Simulation summary

Fm-3m Cu(111) on Imma Ca3GeO(100), fit 2 by r²SCAN+rVV10 → shortest interatomic distance across the interface 2.55 Å, interfacial dipole 2.68 eV
hexagonal Cu₃Nb₂Zn (space group P6₃/mmc, no. 194) by r2SCAN meta-GGA → real part of the dielectric function at 633 nm -4.6, dielectric loss factor ε″ at 633 nm wavelength 30
InSe (space group I4/mmm) by r2SCAN meta-GGA → worst-axis ρ0λ 498 ×10⁻¹⁶ Ω m²
ZrNiRhAu (space group Pmmm) by r2SCAN meta-GGA → number of 5d electrons per gold atom in filled states 9.5, occupied Au 5d band center relative to the Fermi level -6.05 eV
RbAc2AlS5 (space group I4/mcm) by r²SCAN+rVV10 → Al quadrupolar coupling constant CQ (absolute value) 4.78 MHz, frequency of the uppermost Al NQR line 1.43 MHz, zz component of the Ac electric-field-gradient tensor in its principal axis system -13.5 ×10²¹ V/m², actinium electric field gradient (EFG) asymmetry parameter 0.56
monoclinic IGZO (space group P2/m, no. 10), Sn_Ga–W_In complex, an ordered alloy by HSE06 hybrid DFT (remark: Sn_Ga–W_In(+4) can rearrange into a lower defect; Sn_Ga–W_In(+4) may not be converged; W_In(+3) may not be converged) → binding energy Eb (Sn_Ga• + W_In••• → (Sn_Ga-W_In)••••, energy released on pairing) -0.76 eV
monoclinic MgMnMo₂N₄ (space group P2/c, no. 13), at 300 K by r2SCAN meta-GGA → κ_lat (a axis) 10 W m⁻¹ K⁻¹, lattice thermal conductivity along the b axis 36 W m⁻¹ K⁻¹, phonon thermal conductivity parallel to c 34 W m⁻¹ K⁻¹
orthorhombic strontium cobaltite (space group Cmc2₁, no. 36) by r²SCAN+U → computed band gap 0.00 eV